First-principles data

Q: What does r2SCAN+rVV10 with HSE06 band edges give for a Cu(100) [Fm3̄m]/BaCu₂O₂(001) [I4₁/amd] Schottky contact (remark: this method failed a lab check: a barrier's change between two metals on one substrate)?
A: The φBn is 0.99 eV and the φBp is 1.60 eV.

Task: estimate the r2SCAN+rVV10 with HSE06 band edges result for P42/mnm V8N(100) on R-3 Zn2SiO4(11-20) (remark: this method failed a lab check: a barrier's change between two metals on one substrate).
Answer: φBn 1.42 eV and φBp 3.44 eV

Task: estimate the r2SCAN with HSE06 band edges result for IrTe2 on AlGaAs2(001) (remark: this method failed its lab check).
Answer: φBn 1.05 eV and φBp 0.69 eV

Q: What does r2SCAN+rVV10 with HSE06 band edges give for monolayer SnS on VS2 (remark: this method failed a lab check: a barrier's change between two contacts, against spectra)?
A: The φBn is 1.79 eV and the φBp is 0.349 eV.

Q: What does r2SCAN with hybrid band edges give for amorphous Zr0.7Al0.3O1.85 on 4H-SiC (remark: a learned potential made the glass; this method failed a lab check: barrier for electrons)?
A: The conduction band discontinuity ΔEc (positive if higher in the insulator) is 0.683 eV.

Task: estimate the r2SCAN+rVV10 with HSE06 band edges result for Nb(110) on LaOCl(001) (matlockite structure).
Answer: φBn 1.24 eV

Q: What does r2SCAN+rVV10 with HSE06 band edges give for Fm-3m ScS(100) on R-3 ZnGeO3(0001) (remark: this method failed a lab check: a barrier's change between two metals on one substrate)?
A: The φBn is 0.15 eV and the φBp is 4.31 eV.

Q: What does r2SCAN with HSE06 band edges give for MoNi₃ on H-terminated diamond(111) (remark: this method failed its lab check)?
A: The φBn is 4.65 eV and the φBp is 0.65 eV.

Q: What does r2SCAN+rVV10 with HSE06 band edges give for a FeSn(0001) [P6/mmm]/MgBr₂(0001) [P3̄m1] Schottky contact (remark: this method failed a lab check: a barrier's change between two metals on one substrate)?
A: The φBn is 1.99 eV and the φBp is 3.47 eV.

Q: What does r2SCAN with HSE06 band edges give for Pd2Ge on F-terminated diamond(111) (remark: this method failed its lab check)?
A: The φBn is 0.79 eV and the φBp is 4.50 eV.

Task: estimate the r2SCAN+rVV10 with HSE06 band edges result for a NiAl(110) [Pm3̄m]/BaSrTi₂O₆(100) [I4mm] [perovskite (110)] Schottky contact (remark: this method failed a lab check: a barrier's change between two metals on one substrate).
Answer: φBn 0.08 eV and φBp 3.22 eV

Task: estimate the r2SCAN with HSE06 band edges result for HfH2 on ZnTe(001) (remark: this method failed its lab check).
Answer: φBn 0.85 eV and φBp 1.10 eV

Q: What does r2SCAN+rVV10 with HSE06 band edges give for a Pd(111) [Fm3̄m]/MgTiO₃(0001) [R3̄] Schottky contact (remark: this method failed a lab check: a barrier's change between two metals on one substrate)?
A: The φBn is 2.62 eV and the φBp is 2.65 eV.

Task: estimate the r2SCAN+rVV10 with HSE06 band edges result for a MoP(0001) [P6̄m2]/Na₂O(111) [Fm3̄m] Schottky contact, lattice match 2 (remark: this method failed a lab check: a barrier's change between two metals on one substrate).
Answer: φBn 2.69 eV and φBp 0.899 eV

Task: estimate the r2SCAN+rVV10 with HSE06 band edges result for Pt(111) on HfO2(001) (baddeleyite structure).
Answer: φBn 2.38 eV
In the lab, Pt on HfO2 shows a Schottky barrier for electrons of 3.3 eV (film, from band gap minus valence band offset, XPS).

Q: What does r2SCAN with HSE06 band edges give for CuZn on 4H-SiC(0001) (remark: this method failed its lab check)?
A: The φBn is 1.60 eV and the φBp is 1.53 eV.

Q: What does r2SCAN+rVV10 with HSE06 band edges give for a CuTe(001) [Pmmn]/InP(110) [F4̄3m] Schottky contact (remark: this method failed a lab check: a barrier's change between two metals on one substrate)?
A: The φBn is 0.488 eV and the φBp is 0.894 eV.

Q: What does r2SCAN+rVV10 with HSE06 band edges give for a Zr(0001) [P6₃/mmc]/Li₃Sb(100) [Fm3̄m] Schottky contact, lattice match 3 (remark: this method failed a lab check: a barrier's change between two metals on one substrate)?
A: The φBn is 0.0181 eV and the φBp is 1.01 eV.

Task: estimate the r2SCAN with HSE06 band edges result for Ba on BAs(001) (remark: this method failed a lab check: a barrier's change between two contacts on one III–V crystal; this method failed a lab check: a barrier's change between two nitrides or other such compounds on Si or Ge).
Answer: φBn 1.42 eV and φBp 0.343 eV

Q: What does r2SCAN+rVV10 with HSE06 band edges give for Be(0001) on YF₃(010) (β-YF3 type)?
A: The φBn is 3.67 eV.

Task: estimate the r2SCAN+rVV10 with HSE06 band edges result for a CrO₂(100) [P4₂/mnm]/TiO₂(100) [P4₂/mnm] Schottky contact (remark: this method failed a lab check: a barrier's change between two metals on one substrate).
Answer: φBn 2.26 eV and φBp 1.11 eV

Q: What does r2SCAN+rVV10 with HSE06 band edges give for a TiN(100) [Fm3̄m]/Gd₂O₃(110) [Ia3̄] Schottky contact (remark: this method failed a lab check: a barrier's change between two metals on one substrate; 4f levels left out)?
A: The φBn is 1.16 eV and the φBp is 4.23 eV.

Q: What does r2SCAN+rVV10 with HSE06 band edges give for a TiAlN₂(001) [P4/mmm] [rock salt (100)]/GeTe(100) [Fm3̄m] Schottky contact (remark: this method failed a lab check: a barrier's change between two metals on one substrate)?
A: The φBn is -0.07 eV and the φBp is 0.35 eV.

Task: estimate the r2SCAN+rVV10 with HSE06 band edges result for a Cu(110) [Fm3̄m]/ScNiSb(110) [F4̄3m] Schottky contact (remark: this method failed a lab check: a barrier's change between two metals on one substrate).
Answer: φBn 0.341 eV and φBp 0.0191 eV